Simulation summary

Within DFT (r2SCAN), the (110) surface of ScTi2N3 (space group P4/nmm) is found to have an E_surf of 1.33 J m-2.
C2H7ClN4O4S (space group P-1, No. 2) was studied in r2SCAN+rVV10, where its convex hull distance ΔE_hull equals 502 meV/atom, its energy of cohesion equals 3.79 eV atom⁻¹ and its theoretical density equals 1.88 g/cc.
Within r2SCAN+U+rVV10, TlPbFeBr5 (space group C2/c, No. 15) is found to have a formation enthalpy of -0.88 eV atom⁻¹.
RhSbTe (space group P213) was studied in DFT (r2SCAN), where its electron Fröhlich coupling constant equals 0.312, its polaron binding energy for electrons equals 7.9 meV, its hole Fröhlich coupling constant equals 0.121 and its Eb (hole polaron) equals 3.1 meV.
Cs5Nb2S4Br9 (space group Immm, No. 71) was studied in r2SCAN+rVV10, where its volume per atom equals 33.6 Å^3/atom.
Within r2SCAN+rVV10, Rb2SrBe2H8 (space group R-3m) is found to have an energy separation ΔE to the next valence band of 0.40 eV.
Within DFT (r2SCAN), Sc2MgPd4Al (space group R-3m, No. 166) is found to have an electric field gradient (EFG) Vzz at scandium nuclei of 0.08 ×10²¹ V/m², an EFG asymmetry (Sc) of 0.00, a magnitude of the Sc quadrupole coupling constant of 0.409 MHz, a position of the highest-frequency peak in the scandium NQR spectrum of 0.088 MHz, an electric field gradient (EFG) Vzz at magnesium nuclei of 0.13 ×10²¹ V/m² and an EFG asymmetry (Mg) of 0.00.
Within hybrid DFT (HSE06), PtGa2SnO6 (space group R3, No. 146) is found to have a computed E_gap of 0.00 eV.
P63/mcm Nb5N6(10-10) on Pm-3n Nb3Pt(100) was studied in r2SCAN+rVV10, where its work of separation equals 5.01 J m-2, its shortest interfacial contact distance equals 2.12 Å and its ΔΦ (film relative to the substrate) equals -0.253 eV.
Within r2SCAN+rVV10, AgAuO·H2O (space group P1, No. 1) is found to have a magnetization M of 0.00 μ_B/atom.
Ba2AlCr2F11 (space group P3_2, No. 145) was studied in r2SCAN+U shifted to the HSE06 gap, where its direct absorption edge (α = 1 μm⁻¹) equals 6.07 eV, its computed blueshift of the absorption onset from the bandgap equals 1.37 eV, its direct absorption edge (α = 10 μm⁻¹) equals 9.16 eV, its optical absorption coefficient for vertical transitions at a wavelength of 589 nm equals 0.00 per μm and its ideal solar cell efficiency for a 0.5 μm thick absorber with direct absorption only equals 0.0 %.
Within r2SCAN+rVV10, NpH2Br (space group R-3m, No. 166) is found to have a Np 6d orbital occupancy per atom of 2.0, a Np 5f orbital occupancy per atom of 4.2, a centre of gravity of the occupied Np 5f states with respect to the top of the valence band of -0.35 eV, a H 1s orbital occupancy per atom of 1.1, a centre of gravity of the occupied H 1s states with respect to the top of the valence band of -3.86 eV and a Br 4p orbital occupancy per atom of 5.2.
Within r2SCAN+rVV10, C9H11N3O2S (space group Cc, No. 9) is found to have an electron effective mass along b of 3.1 mₑ, an effective mass of electrons at an angle of 4° to [101] of 5.4 mₑ and an effective mass of electrons at an angle of 17° to [10−1] of 29 mₑ.
Within DFT (r2SCAN), Li4MgPt2Al (space group P-4m2, No. 115) is found to have a free-carrier plasma frequency of 5.65 eV, a r.m.s. Fermi speed of 7.75 ×10⁵ m/s, a bulk resistivity × electron mean free path of 12.6 ×10⁻¹⁶ Ω m², a min. plasma freq. of 5.03 eV, a max. plasma freq. of 5.93 eV and a resistivity–mean free path product along the best axis of 11.5 ×10⁻¹⁶ Ω m².
GaP3O9 (space group Cc, No. 9) was studied in DFT (r2SCAN) (remark: signs depend on the cell's orientation), where its linear electrooptic coefficient r23 (ionic term) equals 0.23 pm/V, its linear electrooptic coefficient r42 (ionic term) equals 0.04 pm/V, its linear electrooptic coefficient r21 (ionic term) equals 0.23 pm/V, its linear electrooptic coefficient r11 (ionic term) equals 0.16 pm/V, its linear electrooptic coefficient r33 (ionic term) equals 0.10 pm/V and its linear electrooptic coefficient r51 (ionic term) equals -0.05 pm/V.
ZnAl2SeTe3 (space group P1, No. 1) was studied in RS-DDH, where its computed E_gap equals 2.52 eV.